{"compound": "BaSr4Al9", "space_group": "R-3m, no. 166", "method": "DFT-r2SCAN", "mean interband ε″ (800–2500 nm)": 35}
{"compound": "Rh4InGa3", "space_group": "I4/mmm", "method": "DFT-r2SCAN", "mean interband ε″ (800–2500 nm)": 19}
{"compound": "Ag8Al2Sn", "space_group": "C2/m, no. 12", "method": "DFT-r2SCAN", "mean interband ε″ (800–2500 nm)": 31}
{"compound": "TaCoZn2", "space_group": "P4mm, no. 99", "method": "DFT-r2SCAN", "mean interband ε″ (800–2500 nm)": 34}
{"compound": "Mg3VIr4", "space_group": "P4/mmm, no. 123", "method": "DFT-r2SCAN", "mean interband ε″ (800–2500 nm)": 26}
{"compound": "Ni2Al2Si", "space_group": "Pmmn, no. 59", "method": "DFT-r2SCAN", "mean interband ε″ (800–2500 nm)": 19}
{"compound": "Pd6AgGa", "space_group": "P4/mmm, no. 123", "method": "DFT-r2SCAN", "mean interband ε″ (800–2500 nm)": 37}
{"compound": "NbNiZn2", "space_group": "P4/mmm, no. 123", "method": "DFT-r2SCAN", "mean interband ε″ (800–2500 nm)": 32}
{"compound": "Zr2TeSe", "space_group": "P4mm, no. 99", "method": "DFT-r2SCAN", "mean interband ε″ (800–2500 nm)": 22}
{"compound": "SmPd2As2", "space_group": "I4/mmm, no. 139", "method": "DFT-r2SCAN", "mean interband ε″ (800–2500 nm)": 32}
{"compound": "ZrRhIn", "space_group": "P-62m, no. 189", "method": "DFT-r2SCAN", "mean interband ε″ (800–2500 nm)": 27}
{"compound": "PdPtAuZn", "space_group": "P4mm, no. 99", "method": "DFT-r2SCAN", "mean interband ε″ (800–2500 nm)": 17}